Computed values

At the r2SCAN+rVV10 level, C₄H₁₂CuN₈ (space group P1̄) shows a principal EFG component Vzz at the Cu site of -9.01 ×10²¹ V/m², an EFG asymmetry parameter η at the Cu site of 0.12, a modulus of the copper nuclear quadrupole coupling e²Qq/h of 47.9 MHz and a highest-frequency Cu NQR line of 24.0 MHz. At the rMS-RPBEl level, Be₅Sc (space group P6/mmm) shows a V/N of 10.7 Å^3/atom. At the r2SCAN shifted to the HSE06 gap level, CaMgNp₂O₈ (space group Cmmm) shows a photon energy at which the direct absorption coefficient reaches 1 μm⁻¹ of 4.12 eV, a calculated optical absorption onset relative to Eg of 0.89 eV, a photon energy at which the direct absorption coefficient reaches 10 μm⁻¹ of 4.23 eV, a direct absorption coefficient at 589 nm of 0.00 per μm and a limiting efficiency of a 0.5-micrometre-thick solar cell based on the direct absorption spectrum of 0.4 %. At the HSE06 hybrid DFT level, MgCdSe2 (space group R3m) shows a calculated Eg of 2.16 eV. At the PBEsol+D3 level, BaSiF₆ (space group Fm3̄m) shows a lowest zone-center optical phonon frequency (negative if imaginary) of -57.49 cm⁻¹. According to r2SCAN meta-GGA, the ZrC–β-Ga₂O₃ (001) interface has an energy per unit interface area of -2.64 J/m2. At the r2SCAN+rVV10 level, Cs₃Cd₂Br₂Cl₅ (space group I4/mmm) shows an electron band mass of 0.45 m_e. At the r2SCAN with HSE06 band edges level, O vacancy in Al2O3 (space group Pna21) (site 4a at 0.02 0.17 0.14) shows a number of unpaired electrons (q = +2) of 0.00, a number of unpaired electrons (q = +1) of 1, a number of unpaired electrons (q = 0) of 0.00 and a number of unpaired electrons (q = -1) of 1. According to r2SCAN meta-GGA, ScMgCu₂ (space group P4/mmm) has a modulus of the magnesium nuclear quadrupole coupling e²Qq/h of 2.84 MHz, a highest-frequency Mg NQR line of 0.851 MHz, a principal EFG component Vzz at the Cu site of -0.57 ×10²¹ V/m², an EFG asymmetry parameter η at the Cu site of 0.00, a modulus of the copper nuclear quadrupole coupling e²Qq/h of 3.02 MHz and a highest-frequency Cu NQR line of 1.51 MHz. According to r2SCAN+U+rVV10 shifted to the HSE06 gap, VCl3 (space group P-1) has a photon energy at which the direct absorption coefficient reaches 1 μm⁻¹ of 2.88 eV, a calculated optical absorption onset relative to Eg of 0.03 eV, a photon energy at which the direct absorption coefficient reaches 10 μm⁻¹ of 3.12 eV, a direct absorption coefficient at 589 nm of 0.00 per μm and a limiting efficiency of a 0.5-micrometre-thick solar cell based on the direct absorption spectrum of 4.2 %. According to r2SCAN with spin–orbit coupling, K2Ag2ZrS4 (space group C222) has a spin splitting ΔEVB of 11 meV and a spin-splitting energy ΔE (CB) of 0.00 meV. According to r2SCAN meta-GGA, Na2HgZnF8 (space group P-1) has an energy above the convex hull of 32 meV/atom, a crystal binding energy relative to isolated atoms of 3.01 eV atom⁻¹, a crystallographic density Dx of 4.62 g/cm³ and a formation energy with SOC of -2.087 eV atom⁻¹. According to r2SCAN and r2SCAN+rVV10, InSe3 (space group P1) (remark: signs depend on the cell's orientation) has an electronic term of the EO tensor element r11 of 6.26 pm/V, an electronic term of the EO tensor element r22 of -5.73 pm/V, an electronic term of the EO tensor element r33 of -1.44 pm/V, an electronic term of the EO tensor element r62 of -2.70 pm/V, an electronic term of the EO tensor element r42 of -0.15 pm/V and an electronic term of the EO tensor element r43 of 1.01 pm/V. At the r2SCAN+rVV10 with HSE06 band edges level, a Si_As center in CaAs (space group P6̄2m) (reduced coordinates (0, 0, 0.29), position 2e) (remark: further charges may be stable) shows a number of unpaired electrons (q = +1) of 2 and a number of unpaired electrons (q = 0) of 1. At the HSE06 hybrid DFT level, CuNiFe4O8 (space group C2/m) shows a high-frequency relative permittivity of 5.43, a refractive index of 2.33, a birefringence δ of 0.087, a below-bandgap Fresnel reflectance of 0.159 and an electronic polarizability of 20.9 Å³ per formula unit. At the HSE06 hybrid DFT level, NbCoNiAl (space group F4̄3m) (uniaxially strained by +1% along [111]) (remark: doubtful) shows a V/N of 13.5 Å^3/atom. According to r2SCAN meta-GGA, PbCl2-type BaF₂ has a vibrational frequency with the highest IR intensity of 148 cm⁻¹, an intensity of the strongest infrared line of 167 km/mol, a sum of IR intensities of 682 km/mol and an ωLO,max of 377 cm⁻¹. Experimentally, BaF2 (fluorite, Fm-3m) has a zone-centre LO phonon of 338 cm⁻¹ (F1u mode, infrared). At the HSE06+D3 level, wolframite-type MnMoO₄ (remark: D3 may have made this false) shows a high-frequency relative permittivity of 5.45. At the r2SCAN+U level, AcMnO4 (space group I41/amd) shows an energy above the convex hull of 78 meV/atom, a crystallographic density Dx of 5.98 g/cm³ and a formation energy with SOC of -2.520 eV atom⁻¹. According to HSE06 hybrid DFT, CaSnF₆ (space group P312) (P = 16 GPa) has a calculated smallest valence-to-conduction band gap at the same k-point of 8.285 eV. According to r2SCAN meta-GGA, W₂O₃ (space group R3̄c) has a formation enthalpy of -1.67 eV atom⁻¹. According to r2SCAN meta-GGA, Dy2PtAl6Si4 (space group R-3m) has an average atomic basin volume of dysprosium from Bader analysis of 17.5 Å3, an average atomic basin volume of platinum from Bader analysis of 39.1 Å3, an average atomic basin volume of aluminum from Bader analysis of 7.6 Å3 and an average atomic basin volume of silicon from Bader analysis of 33.0 Å3. According to r2SCAN meta-GGA, YAg₃Al₂ (space group Cmcm) has a N_4d(EF) of Y in states/(eV·Y atom) of 1.16, a N_4d(EF) of Ag in states/(eV·Ag atom) of 0.080 and a N_3p(EF) of Al in states/(eV·Al atom) of 0.46. At the HSE06 hybrid DFT level, C7H6BFO2 (space group P-1) shows a calculated Eg of 4.99 eV.